Calculated properties

GGA-PBEsol run on tetragonal ZnNiY2 (P4/mmm, no. 123) finished: volume of the unit cell (Z = 1) = 80.48 Å³
rev-vdW-DF2 run on cubic NbKO3 finished: volume of the unit cell = 65.10 Å³, number of atoms in the cell = 5
r2SCAN+U run on Tl2UPuBr8 (P2/m) finished: volume of the unit cell (Z = 1) = 477.5 Å³
GGA-PBEsol run on Al2Se3 (P61) finished: volume of the unit cell = 726.1 Å³, number of atoms in the cell = 30